DFT results

tetragonal La₅Sb₄S (space group I4/m), (310) facet by r2SCAN+rVV10 -> vacuum work function 3.4 eV
orthorhombic Fe₅Al₆ (space group Immm), (114) facet by r²SCAN -> vacuum work function 4.3 eV
BaAuAs (space group P63/mmc), (10-10) surface, ending in half a plane of Ba over AuAs by r2SCAN+rVV10 -> vacuum work function 1.9 eV
tetragonal SrCa₂LaIr (space group P4/mmm), (100) facet, CaLaIr-terminated, with SrCa beneath by r²SCAN -> vacuum work function 2.8 eV